Simulation summary

[r2SCAN+rVV10] Ge (100) deposited on Si (100), fit 2: min. cross-interface atomic distance = 2.38 angstrom
[r2SCAN+rVV10] ZrB₁₂ (110) deposited on CrSi₂ (101̄0): smallest cross-interface atomic separation = 1.98 angstrom
[r2SCAN+rVV10] OsSi (100) deposited on AlAsO₄ (101̄2), fit 2: smallest cross-interface atomic separation = 1.69 angstrom
[r2SCAN+rVV10] Cu₃Sn (100) deposited on WSe₂ (0001): smallest cross-interface atomic separation = 2.72 angstrom, interface dipole potential step ΔV = 0.49 eV
[r2SCAN+rVV10] Cu (110) deposited on LuN (100), fit 2: smallest cross-interface atomic separation = 1.99 angstrom, interface dipole potential step ΔV = 1.69 eV
[r2SCAN+rVV10] Pd (100) deposited on SrO (100): smallest cross-interface atomic separation = 2.32 angstrom, interface dipole potential step ΔV = 2.71 eV
[r2SCAN+rVV10] RuSi (100) deposited on SiC₂N₄ (100): smallest cross-interface atomic separation = 2.01 angstrom, interface dipole potential step ΔV = -2.60 eV
[r2SCAN+rVV10] ZrIr₃ (100) deposited on MgSe (100): smallest cross-interface atomic separation = 2.64 angstrom, interface dipole potential step ΔV = 0.545 eV